Computed values

Q: What does r2SCAN+rVV10 give for C18H6Mg3O12 (R-3, no. 148)?
A: The E above hull is 174 meV/atom, the atomisation energy per atom is 5.88 eV atom⁻¹ and the crystal density is 2.18 g cm⁻³.

Task: estimate the r2SCAN meta-GGA result for BaNi2Sn2 (P4/nmm).
Answer: volume per atom 22.2 A^3/atom

Task: estimate the r2SCAN meta-GGA result for Zn2SiS4 (C2, no. 5).
Answer: magnetic moment 0.00 μB per atom

Task: estimate the r2SCAN meta-GGA result for CuMg6ZnO8 (P4/mmm, no. 123) (remark: has imaginary modes).
Answer: min. phonon freq. (imag. as negative) -546 cm⁻¹

Task: estimate the PBEsol+U result for potassium chromite (Cmcm, no. 63).
Answer: maximum site-projected spin moment 2.982 Bohr magnetons

Q: What does r2SCAN+D3(BJ) give for POCl3 (Pmn21) (at 4.5 GPa)?
A: The strong-absorption edge at α = 10 × 10⁴ cm⁻¹ is 5.815 eV, the spectral reflectance at 589 nm is 8.758 %, the 589 nm refractive index is 1.841, the extinction coefficient k at 589 nm is 0.000, the 193 nm refractive index is 2.261 and the extinction coefficient k at 193 nm is 0.352.

Task: estimate the r2SCAN+rVV10 result for a-Te-Ge-Se (18 at.% Ge and 10 at.% Se, balance Te) (remark: a learned potential made the glass).
Answer: εs 39.8

Task: estimate the r2SCAN meta-GGA result for Hf(P2S6)2 (I4_1/a, no. 88).
Answer: optical dielectric constant 5.45, ionic dielectric constant 2.64, refractive index 2.34, n_max − n_min 0.389, sub-bandgap reflectance 0.160 and electronic contribution to the polarizability 57.4 Å³ per formula unit

Q: What does rVV10 give for LiSr2AgO4 (P4/mmm, no. 123) (-1.5% axial strain in the [001] direction)?
A: The elastic strain energy is 1.553 meV/atom and the longitudinal stress in uniaxial tension (+) or compression (−) is -2.345 GPa.

Task: estimate the HSE06 hybrid DFT result for Ge_{C} in BeCN2 (I-4m2, no. 119) (substituted fraction x = 1/9).
Answer: calculated maximum bandgap in the neighbourhood of the Fermi energy 3.905 eV and calculated HOMO-LUMO gap 3.905 eV

Q: What does HSE06 hybrid DFT give for mobile electrons in NaErS2 (R-3m, no. 166)?
A: The S (300 K, doping 1e+18 cm⁻³) is -529 uV/K, the S (300 K, doping 1e+19 cm⁻³) is -332 uV/K, the S (300 K, doping 1e+20 cm⁻³) is -151 uV/K and the S (300 K, doping 1e+21 cm⁻³) is -41 uV/K.

Task: estimate the r2SCAN+rVV10 result for InAlS2 (C2/m, no. 12).
Answer: volume per atom 24.8 A^3/atom

Task: estimate the r2SCAN meta-GGA result for wurtzite SiGe (P63mc) (at 6 GPa).
Answer: volume per atom 20.0 A^3/atom

Q: What does r2SCAN+U+rVV10 give for Cs2CaMnI6 (P-3m1, no. 164)?
A: The distance between the nearest manganese and iodine atoms is 2.93 angstrom, the distance between the nearest calcium and iodine atoms is 3.07 angstrom and the distance between the nearest cesium and iodine atoms is 4.13 angstrom.

Task: estimate the r2SCAN meta-GGA result for La2Mg3Co2Al (Cm).
Answer: elastic modulus c44 50.6 GPa, elastic modulus c55 36.6 GPa, elastic modulus c66 25.2 GPa, elastic modulus c15 -4.0 GPa, elastic modulus c25 3.9 GPa and elastic modulus c35 -1.9 GPa

Task: estimate the r2SCAN meta-GGA result for CsGaH4 (Pnma, no. 62).
Answer: αe 4.42, stabilisation energy of the electron polaron 143 meV, electron-polaron mass m_pol 2.2 m_0, hole Fröhlich parameter αh 9.08 and averaged LO-phonon energy ELO 30 meV

Task: estimate the r2SCAN+rVV10 shifted to the HSE06 gap result for Cs3Dy2ScTe6 (C2/m, no. 12).
Answer: long-wavelength limit of the optical refractive index n∞ 2.51, optical dielectric constant 6.29, 589 nm refractive index 2.83, long-wavelength birefringence 0.129, 589 nm birefringence 0.264 and threshold energy for direct absorption of 1 per micrometer 2.58 eV

Q: What does r2SCAN meta-GGA give for NiGe3 (Cmce, no. 64)?
A: The crystal density is 7.35 g cm⁻³, the energy above the convex hull of competing phases is 196 meV/atom, the atomisation energy per atom is 4.01 eV atom⁻¹ and the density of states at the Fermi level is 0.34 per eV per atom.

Q: What does r2SCAN meta-GGA give for Ba3CaSi2 (Ibam)?
A: The √⟨u²⟩ per Cartesian component for Ba at 0 K is 0.047 angstrom, the √⟨u²⟩ per Cartesian component for Ca at 0 K is 0.056 angstrom and the √⟨u²⟩ per Cartesian component for Si at 0 K is 0.062 angstrom.

Q: What does r2SCAN meta-GGA give for La2AuZn (Pmma, no. 51)?
A: The unscreened plasma energy of the conduction electrons is 4.03 eV, the smallest eigenvalue of the unscreened plasma frequency tensor is 3.79 eV, the energy of the lowest plasmon mode is 11.89 eV, the localised surface plasmon Q factor (−ε1/ε2) for 633 nm light is 0.24, the fraction of incident sunlight absorbed by an opaque specimen is 37 % and the visible light transmission (VLT) through a 10 nm film is 24 %.

Task: estimate the MACE-MPA-0 (machine-learned potential) result for Hf6GaN (R-3) (remark: without LO-TO splitting).
Answer: ω_max(Γ) 415 cm⁻¹

Task: estimate the r2SCAN+rVV10 result for Dy(OH)2Cl (P2_1/m, no. 11).
Answer: conduction-band density-of-states effective mass 0.98 m_0, Nc at 300 K 2.4e+19 cm⁻³ and spacing of the two lowest CBs 0.82 eV

Task: estimate the HSE06 hybrid DFT result for Tl2CuNbS4 (Fddd, no. 70).
Answer: calculated band gap Eg 2.38 eV

Task: estimate the r2SCAN meta-GGA result for Sc2Ir5Sn (Pbam, no. 55).
Answer: volume per atom 15.8 A^3/atom

Q: What does HSE06 hybrid DFT give for KTbS2 (R-3m, no. 166) (remark: 4f levels left out)?
A: The calculated direct band gap is 3.92 eV.

Task: estimate the r2SCAN meta-GGA result for Zr2NbFe5B2 (P4/mbm).
Answer: absorptive part of the interband relative permittivity at 3 eV 23 and absorptive part of the interband relative permittivity at 5 eV 13

Task: estimate the r2SCAN+rVV10 result for P213 CoSi(100) on Fm-3m Au(100).
Answer: interfacial work of separation 2.56 J/m^2, shortest nearest-neighbor distance across the interface 2.38 angstrom and interfacial contact potential -0.535 eV

Task: estimate the r2SCAN + spin-orbit coupling result for mobile electrons in TlSmS2 (R-3m, no. 166).
Answer: maximum power factor divided by relaxation time at 300 K 27 ×10¹⁰ W/(m K² s), maximum power factor divided by relaxation time at 600 K 68 ×10¹⁰ W/(m K² s) and maximum power factor divided by relaxation time at 900 K 110 ×10¹⁰ W/(m K² s)

Q: What does HSE06 hybrid DFT give for a (010)-oriented surface of Ba3ScBi3 (P2_1/c, no. 14) (outermost layer Bi, subsurface Ba, a half-occupied layer of Ba, a half-occupied layer of Ba and ScBi2, from the bulk band edges)?
A: The CBM depth below vacuum is 2.10 eV.

Task: estimate the r2SCAN meta-GGA result for AgCuHg2F8 (P-1).
Answer: distance between the nearest copper and fluorine atoms 1.88 angstrom, distance between the nearest silver and fluorine atoms 2.07 angstrom and distance between the nearest mercury and fluorine atoms 2.23 angstrom

Task: estimate the r2SCAN meta-GGA result for V_{Hf}× in HfZr5 (P6/mmm, no. 191) (hafnium-rich environment).
Answer: defect formation energy without geometry optimisation 3.41 eV

Q: What does r2SCAN+rVV10 give for HgGaSbTe (R3m, no. 160)?
A: The average Bader charge of Hg is 0.06 e, the average Bader charge of Ga is 0.46 e, the average Bader charge of Sb is -0.20 e and the average Bader charge of Te is -0.32 e.